Simulation summary

Compound & Symmetry & Theory & Remark & Result \\
\hline
BaLaF5 & I4_1md, no. 109 & r2SCAN & - & M_tot per f.u. 0.00 Bohr magnetons \\
CsRb2HgF6 & P2_1/c, no. 14 & r2SCAN & - & total magnetic moment 0.00 μB per formula unit \\
RbNa2AuO2 & Pnnm & r2SCANh & - & net moment per formula unit 0.00 μB \\
TiFeBC & P4/nmm, no. 129 & LDA+SOC & not the ground state & net moment per formula unit 1.15 μB \\
LiVO2(OH)2 & C2/c, no. 15 & r2SCAN+rVV10 & - & magnetic moment 0.00 μB/formula unit \\
ullmannite-type IrSbSe & - & r2SCAN+rVV10 & - & total spin moment per formula unit 0.00 μB \\
AlZr3N2 & P63/mmc & r2SCAN+rVV10 & the magnetic order is undecided & total magnetic moment 0.44 μB/formula unit \\
CaY2Se4 & Cmmm, no. 65 & r2SCAN+rVV10 & - & total magnetic moment 0.00 μB/formula unit \\